Simulation summary

Ti2NbP2 (space group P4/mbm) / r2SCAN meta-GGA / electric field gradient (EFG) V_zz at titanium nuclei 2.39 ×10²¹ V/m² / quadrupole asymmetry parameter for titanium 0.21 / magnitude of C_Q(Ti) 14.3 MHz / highest Ti NQR frequency 3.04 MHz / electric field gradient (EFG) V_zz at niobium nuclei -4.24 ×10²¹ V/m² / quadrupole asymmetry parameter for niobium 0.00
CuZnW2O8 (space group P1) / r2SCAN+U / E_above_hull 5 meV atom⁻¹ / density ρ 7.82 g/cm3